DFT results

Formula & Space group & Functional & Vibrational entropy (50 K) [J/(mol K)] & Vibrational entropy (100 K) [J/(mol K)] & Vibrational entropy (200 K) [J/(mol K)] & Vibrational entropy (298 K) [J/(mol K)] & Vibrational entropy (600 K) [J/(mol K)] & Vibrational entropy (1000 K) [J/(mol K)] & expt. \\
\hline
Mg3BN3 & P63/m & r²SCAN & 1.4 & 10.5 & 47.6 & 86.8 & 181.3 & 263.2 & - \\
InGa3N4 & P3m1 & r²SCAN & 8.0 & 34.4 & 92.0 & 143.2 & 260.0 & 356.0 & - \\
iron(II) dithionate (FeS2O6) & P-1 & r²SCAN+U & 15.3 & 50.4 & 117.0 & 171.0 & 292.5 & 396.0 & - \\
SrMgAsF & P4/nmm & r²SCAN & 11.2 & 38.8 & 88.4 & 123.6 & 190.4 & 240.8 & - \\
Bi4VTe7 & P-3m1 & r²SCAN+rVV10 & 121 & 274 & 464 & 580 & 787 & 940 & - \\
Bi2MnTe4 & R-3m & r²SCAN+rVV10 & 69.3 & 159.6 & 271.6 & 338.8 & 459.9 & 548.8 & - \\
Sr3HoRhO6 & R-3c & r²SCAN & 16 & 66 & 170 & 254 & 427 & 563 & - \\
molybdenum oxytetrafluoride (MoOF4) & P21/c & r²SCAN+rVV10 & 21.0 & 52.8 & 108.6 & 151.2 & 240.6 & 313.2 & standard entropy 151 J/(mol K) (298 K) \\
RhSeF & C2/m & r²SCAN+rVV10 & 7.2 & 22.8 & 56.4 & 81.9 & 131.1 & 168.6 & - \\
LaScGe2O7 & C2 & r²SCAN & 15 & 55 & 143 & 217 & 378 & 510 & - \\
SrCo6O11 & P63/mmc & r²SCAN+U & 9 & 49 & 155 & 265 & 520 & 736 & - \\
Ca4MgSe5 & R-3m & r²SCAN+rVV10 & 29 & 111 & 249 & 341 & 510 & 636 & - \\